{"formula": "GeB4O7", "sg": "No. 31", "xc": "r²SCAN", "isochoric heat capacity (50 K) [J/(mol K)]": 11, "isochoric heat capacity (100 K) [J/(mol K)]": 40, "isochoric heat capacity (200 K) [J/(mol K)]": 100, "isochoric heat capacity (298 K) [J/(mol K)]": 152, "isochoric heat capacity (600 K) [J/(mol K)]": 240, "isochoric heat capacity (1000 K) [J/(mol K)]": 275}